[r²SCAN] ScAsTe (P4/nmm): stiffness matrix element C11 = 144 GPa, stiffness matrix element C12 = 60.2 GPa, stiffness matrix element C13 = 46.7 GPa, stiffness matrix element C33 = 75.2 GPa, stiffness matrix element C44 = 33.2 GPa, stiffness matrix element C66 = 64.7 GPa
[r²SCAN] Sr3Ca2Au (Immm): real dielectric function ε1(633 nm) = -7.9, ε″(633 nm) = 4.6